r²SCAN gives Ba3Sn5 (space group Cmcm) a theoretical density of 5.86 g/cm^3, an energy above the convex hull of competing phases of 11 meV atom⁻¹, a cohesive energy per atom of 3.52 eV atom⁻¹ and a DOS(E_F) of 0.46 per eV per atom.

r²SCAN predicts that Chevrel-phase SnMo6S8 has a theoretical density of 5.57 g/cm^3, an energy above the convex hull of competing phases of 28 meV atom⁻¹, a cohesive energy per atom of 4.78 eV atom⁻¹ and a DOS(E_F) of 0.70 per eV per atom.

r2SCAN+rVV10 predicts that Li2BaSnS4 (space group I-42m) has a theoretical density of 3.51 g/cm^3, an energy above the convex hull of competing phases of -35 meV atom⁻¹ and a cohesive energy per atom of 4.12 eV atom⁻¹. Experiment gives Li2BaSnS4 (I-42m) a density of 3.52 g/cm³ (tetragonal, calculated from X-ray cell).

r²SCAN predicts that MgLa2C2 (space group I4/mmm) has a theoretical density of 5.019 g/cm^3, a mean nearest-neighbour distance of 2.294 Å, an a-axis length of 3.961 Å, a lattice constant c of 13.75 Å and an average distance d_avg from C to the 6 nearest atoms of 2.646 Å.